Calculated properties

Formula, Symmetry, Functional, Remark, Result
Nb2PdSc, "Pmma, No. 51", DFT (r2SCAN), -, volumetric mass density 7.80 g/cm^3; formation energy with respect to competing phases 24 meV per atom; cohesive energy per atom 5.68 eV/atom; electronic DOS g(E_F) 1.00 per eV per atom
amorphous Zr55Mo21Hf12Ir12, -, DFT (r2SCAN), a learned potential made the glass, gravimetric density 9.353 g/cm^3; average coordination number Z 12.5; average distance between bonded atoms 3.083 Å; ΔE_form -0.133 eV/atom
BaBi2Ca5O6SiSr, "Cm, No. 8", DFT (r2SCAN), -, volumetric mass density 4.96 g/cm^3; formation energy with respect to competing phases 26 meV per atom; cohesive energy per atom 5.14 eV/atom
Mn5Nb2Ti3, "Cmcm, No. 63", DFT (r2SCAN), -, volumetric mass density 6.71 g/cm^3; cohesive energy per atom 4.39 eV/atom; electronic DOS g(E_F) 0.72 per eV per atom
HfSb2Sr, "R-3m, No. 166", r²SCAN+rVV10, -, volumetric mass density 7.14 g/cm^3; formation energy with respect to competing phases -23 meV per atom; cohesive energy per atom 4.48 eV/atom; electronic DOS g(E_F) 0.17 per eV per atom
Al24Ga7N32Ru, "Cm, No. 8", DFT (r2SCAN), -, volumetric mass density 4.09 g/cm^3; formation energy with respect to competing phases 63 meV per atom; cohesive energy per atom 5.45 eV/atom
amorphous Si0.76Sr0.15Ti0.09O1.66N0.13, -, a learned potential, -, specific mass 2.699 g/cm^3; atom density 67.478 atoms/nm³; mean cation coordination number 4.471
RbBa7Hf8N16, Amm2, DFT (r2SCAN), -, volumetric mass density 7.78 g/cm^3; formation energy with respect to competing phases 44 meV per atom; cohesive energy per atom 5.94 eV/atom; electronic DOS g(E_F) 0.31 per eV per atom
AlCaHSi, "P3m1, No. 156", r²SCAN+rVV10, -, volumetric mass density 2.31 g/cm^3; formation energy with respect to competing phases 4 meV per atom; cohesive energy per atom 3.76 eV/atom
Si2Y3, "P4/mbm, No. 127", optB86b-vdW, -, volumetric mass density 4.59 g/cm^3; formation energy with respect to competing phases 21 meV per atom; electronic DOS g(E_F) 0.92 per eV per atom
Ca2AgSbS4, Fmm2, DFT (r2SCAN), -, volumetric mass density 3.97 g/cm^3
amorphous Si0.46Al0.35Ca0.19O0.96N0.45, -, r²SCAN+rVV10, a learned potential made the glass, gravimetric density 2.827 g/cm^3; Young's modulus E 115.650 GPa; mean cation coordination number 4.538; average distance between bonded atoms 1.935 Å; ΔE_form -2.483 eV/atom
In2Al, P21/m, DFT (r2SCAN), -, volumetric mass density 6.14 g/cm^3; cohesive energy per atom 2.78 eV/atom; electronic DOS g(E_F) 0.43 per eV per atom
amorphous W62Ni38, -, DFT (r2SCAN), a learned potential made the glass, gravimetric density 16.093 g/cm^3; average coordination number Z 12.467; average distance between bonded atoms 2.722 Å; ΔE_form 0.256 eV/atom
BaMg2Sn, Cmcm, DFT (r2SCAN), -, volumetric mass density 4.19 g/cm^3; cohesive energy per atom 2.61 eV/atom; electronic DOS g(E_F) 0.04 per eV per atom
Pd2RuSnTe6, "R-3m, No. 166", r²SCAN+rVV10, -, volumetric mass density 7.86 g/cm^3; formation energy with respect to competing phases 203 meV per atom; cohesive energy per atom 3.58 eV/atom; electronic DOS g(E_F) 0.65 per eV per atom